According to r2SCAN, Sc3InN4 (C2/m) has a conventional cell volume of 187.1 Å³ and a number of formula units Z of 2.

According to r2SCAN, C4TaVW2 (R-3m, no. 166) has a conventional cell volume (hexagonal axes, Z = 3) of 245.2 Å³.

According to MACE-MPA-0 (machine-learned potential), ordered Mg0.5Zn0.5 (Pmma, no. 51) has a conventional cell volume of 71.48 Å³ and a number of atoms in the cell of 4.

According to LDA, AgZn5 (P4/mmm, no. 123) has a conventional cell volume (6 atoms) of 80.49 Å³.

At the r2SCAN+D3(BJ) level, SnSi3S4Te4 (P1) shows a conventional cell volume of 364.0 Å³ and a number of atoms in the cell of 12.

At the PET-OMAD-S (machine-learned potential) level, Cu6SbSn (Pmm2, no. 25) shows a conventional cell volume (Z = 1) of 112.2 Å³.

According to r2SCAN, Lu3SnN (Pm-3m) has a conventional cell volume (Z = 1) of 100.0 Å³.

According to PBE, Cu3NaRu2S6 (C2/m, no. 12) has a conventional cell volume (Z = 2) of 481.1 Å³.